When YNbP2 (space group R-3m) is calculated with rMS-RPBEl, the cell volume (hexagonal axes) is 227.5 Å³ and the number of formula units Z is 3.
When MgNbPBr (space group Pmm2) is calculated with DFT (PBEsol), the unit-cell volume (4 atoms) is 96.23 Å³.
We ran r2SCAN+rVV10 on SnF3 (space group R-3) and found that its unit cell volume (hexagonal axes) is 379.4 Å³ and its number of formula units Z is 6.
We ran DFT (PBEsol) on Li3Ag3Sb2O8 (space group R3) and found that its cell volume V (hexagonal axes, Z = 3) is 626.4 Å³ and its volume per atom is 13.05 Å³.
When Rb2LiNiF6 (space group Fm-3m) is calculated with r2SCAN meta-GGA, the conventional cell volume (Z = 4) is 528.6 Å³.
When V6CoNi (space group Pm-3) is calculated with r2SCAN meta-GGA, the conventional cell volume is 98.88 Å³ and the number of atoms in the cell is 8.
We ran DFT (PBEsol) on YAgTe2 (space group P-42_1m) and found that its unit cell volume (Z = 2) is 225.3 Å³.
When MgCd3S4 (space group P3m1) is calculated with vdW-DF-cx, the volume of the unit cell is 195.8 Å³ and the number of formula units Z is 1.